First-principles data

crystal  space group  method  result
Cr₆US₈  #148  DFT-r2SCAN  energy above hull 56 meV/atom; cohesive energy 4.38 eV/atom; states at Fermi level 0.21 per eV per atom; unenhanced Sommerfeld coefficient 7.7 mJ/(mol K²); density 4.92 g/cm³; formation energy with spin-orbit coupling -1.032 eV/atom
TiTa₆Nb₅  #71  DFT-r2SCAN  energy above hull 21 meV/atom; cohesive energy 7.03 eV/atom; states at Fermi level 1.33 per eV per atom; unenhanced Sommerfeld coefficient 37.7 mJ/(mol K²); density 12.32 g/cm³; formation energy with spin-orbit coupling 0.011 eV/atom
Ag₂Au₈In  #12  DFT-r2SCAN  energy above hull 32 meV/atom; cohesive energy 3.29 eV/atom; states at Fermi level 0.27 per eV per atom; unenhanced Sommerfeld coefficient 6.9 mJ/(mol K²); density 15.38 g/cm³; formation energy with spin-orbit coupling -0.062 eV/atom
Fe₂Al  #62  DFT-r2SCAN  energy above hull 36 meV/atom; cohesive energy 4.50 eV/atom; states at Fermi level 0.49 per eV per atom; unenhanced Sommerfeld coefficient 3.48 mJ/(mol K²); density 6.18 g/cm³
Sr5Cu2Zn  I4/mcm  DFT-r2SCAN  energy above hull 39 meV/atom; cohesive energy 2.33 eV/atom; states at Fermi level 0.58 per eV per atom; unenhanced Sommerfeld coefficient 11.04 mJ/(mol K²); density 3.85 g/cm³
Y₄NpS₅  #139  DFT-r2SCAN  energy above hull 2 meV/atom; cohesive energy 5.79 eV/atom; states at Fermi level 0.47 per eV per atom; unenhanced Sommerfeld coefficient 11.1 mJ/(mol K²); density 5.86 g/cm³; formation energy with spin-orbit coupling -2.209 eV/atom
NbRhIrGa  #119  DFT-r2SCAN  energy above hull 11 meV/atom; cohesive energy 6.12 eV/atom; states at Fermi level 0.27 per eV per atom; unenhanced Sommerfeld coefficient 2.52 mJ/(mol K²); density 12.78 g/cm³; formation energy with spin-orbit coupling -0.658 eV/atom
RhPt₃Sb₄  #10  DFT-r2SCAN  energy above hull 10 meV/atom; cohesive energy 4.53 eV/atom; states at Fermi level 0.41 per eV per atom; unenhanced Sommerfeld coefficient 7.76 mJ/(mol K²); density 11.96 g/cm³; formation energy with spin-orbit coupling -0.424 eV/atom